When C20H22B2N2O14 (space group P-1) is calculated with r2SCAN+rVV10, the electrons per atom (filled shells, O 2p) is 4.8, the band centre from the valence band top (filled shells, O 2p) is -3.15 eV, the electrons per atom (filled shells, N 2p) is 3.5 and the band centre from the valence band top (filled shells, N 2p) is -6.12 eV.

We ran r²SCAN on Li2PdRhF8 (space group Cmmm) and found that its hole mass (along a) is 6.6 m_e and its hole mass (along c) is 43 m_e.